We ran r2SCAN+rVV10 with HSE06 band edges on a fcc Al(100)/stannite Cu2CdSnTe4(001) Schottky contact (remark: this method failed a lab check: a barrier's change between two metals on one substrate) and found that its electron barrier is 0.07 eV and its hole barrier is 0.44 eV. When Zn2P2Se6 [No. 148] is calculated with r2SCAN + SOC, the undoped Seebeck coefficient (900 K) is -547 μV/K. When CuHfF6 [No. 12] is calculated with r2SCAN meta-GGA, the energy of formation is -3.19 eV per atom. Experiment gives undoped SiO2 (phase not stated) a band gap of 8.95 eV. When substitutional iridium on the silicon site (site 1 of 2) in SiO2 [No. 72] (x_Ir = 16.7%) is calculated with GW (G0W0@r2SCAN), the calculated widest gap near the Fermi level is 3.104 eV and the calculated gap between filled and empty levels is 3.104 eV. We ran r2SCAN+rVV10 shifted to the HSE06 gap on Pb2CdO2IBr [No. 8] and found that its refractive index at long wavelengths is 2.31, its electronic permittivity is 5.35, its refractive index at 589 nm is 2.43, its birefringence at long wavelengths is 0.108, its birefringence at 589 nm is 0.134 and its Abbe number is 14. We ran G0W0@r2SCAN, with spin-orbit coupling where it matters, averaged at 300 K, over all directions on wurtzite BP and found that its mean hole mass by G0W0 is 0.46 mₑ. We ran r2SCAN meta-GGA on La2ScPd3Sn4 [No. 115] and found that its unscreened plasma energy of free electrons is 3.31 eV, its least unscreened plasma energy over polarisations is 1.48 eV, its lowest plasmon is 12.79 eV, its sunlight absorbed by an opaque piece is 47 %, its daylight through a 10 nm film is 29 % and its width of hyperbolic range is 0.00 eV. We ran r2SCAN meta-GGA on NiCuSi2 [No. 137] and found that its net moment is 0.00 μB per atom. When Co2AlGe2 [No. 164] (ε_biax = +1% in the (0001) plane) is calculated with DFT-LDA, the volume is 13.2 Å³ per atom. We ran r2SCAN+U on BaMo2(PO4)3 [No. 167] and found that its magnetisation is 0.23 T and its spin polarisation at Fermi level is 100 %. We ran r2SCAN meta-GGA on Hf2Co3Ru [No. 166] and found that its states at the Fermi level per eV per atom of its element (Hf 5d) is 0.59, its states at the Fermi level per eV per atom of its element (Ru 4d) is 0.58 and its states at the Fermi level per eV per atom of its element (Co 3d) is 0.86. When CaTiB4 [No. 191] is calculated with SevenNet-0 (machine-learned potential), the lowest optical phonon at the zone centre (negative if imaginary) is 202.3 cm⁻¹. When La2O2(CN2) [No. 164] (absolute temperature 300 K) is calculated with r2SCAN meta-GGA, the median free path (heat carriers) is 27 nm, the median speed (heat carriers) is 2.8 km/s and the median lifetime (heat carriers) is 9.6 ps. When LiTi2O4 [C2/m] is calculated with r2SCAN+U, the mean electron mass is 4.40 electron masses. When a neutral oxygen vacancy in Ba3AuO4 [No. 51] is calculated with r2SCAN meta-GGA, the change of the net moment by a vacancy is 0.00 μB. We ran r2SCAN meta-GGA on MnIrB [No. 38] and found that its volume is 11.5 Å³ per atom. When Tl2YPuO6 [No. 225] is calculated with r2SCAN meta-GGA, the mean electron mass is 17.00 electron masses. When BiAs5Se6Te3 [No. 156] is calculated with HSE06+D3, the volume is 25.2 Å³ per atom. We ran r2SCAN+rVV10 on MgBeSe2 [No. 115] (temperature: 300) and found that its lattice thermal conductivity along c at 300 K by the Boltzmann equation in r2SCAN is 20.55 W/(m K). When F on O's site in K3VO3S [P21/m] (site 2e at 0.69 0.25 0.52) is calculated with r2SCAN with HSE06 band edges, the emission width at 300 K (hole capture at charge 0) is 0.61 eV. We ran r2SCAN+U on CaWSbO6 [No. 15] and found that its largest spin moment within a sphere is 0.43 μB. We ran r2SCAN meta-GGA on CaPaNi2P2 [P-3m1] and found that its colour CIELAB (L*) is 75, its colour CIELAB (a*) is -1, its colour CIELAB (b*) is 9 and its colour CIELAB (C*) is 9. When LaSn2Bi2 [No. 63] is calculated with r2SCAN+rVV10, the absorption of a small sphere in water (400 to 700 nm) is 12 μm²/μm³ and the absorption of a small sphere in water (700 to 1350 nm) is 2.7 μm²/μm³. We ran r2SCAN meta-GGA on CaLu2O4 [No. 227] and found that its field gradient's asymmetry (O) is 0.00, its quadrupole coupling size (O) is 0.625 MHz and its highest NQR line (O) is 0.188 MHz.